DFT results

compound & space group & functional & result \\
\hline
tetragonal HfO$_6$Pb$_2$Ti & I4/m & PBE & cell volume V 266.0 Å³; number of atoms in the cell 20 \\
orthorhombic La$_4$N$_4$NiPd & Cmmm & r²SCAN & cell volume V 349.5 Å³; number of atoms in the cell 20 \\
rock-salt GaTe & Fm-3m & vdW-DF-cx & cell volume V 205.5 Å³; number of formula units Z 4 \\
orthorhombic AlRu$_3$Ti$_2$ & Cmmm & r2SCAN+SOC & cell volume V 168.2 Å³; number of formula units Z 2 \\
MgSnAs2 & P3m1 & PBEsol+D3 & cell volume V (Z = 1) 107.3 Å³ \\
orthorhombic Cd(HF)F$_2$·H$_2$O & Cmc2$_1$ & HSE06+D3 & cell volume V 348.2 Å³; number of formula units Z 4 \\
hexagonal Pt$_3$Sc & P6$_3$/mmc & PBE & cell volume V 258.2 Å³; number of formula units Z 4; volume per atom 16.14 Å³ \\
monoclinic AsGaInSb & Pm & PBEsol & cell volume V (12 atoms) 341.0 Å³ \\